VMoN2 in P312 was studied in PET-OMat-S (machine-learned potential), where its lowest ω_opt(Γ) (< 0 if imaginary) equals 162.9 cm⁻¹.
Within r2SCAN+U+rVV10, MoOSeCl7 in P-1 is found to have a Bader volume averaged over Mo sites of 12.0 Å3, a Bader volume averaged over O sites of 18.6 Å3, a Bader volume averaged over Se sites of 14.4 Å3 and a Bader volume averaged over Cl sites of 29.0 Å3.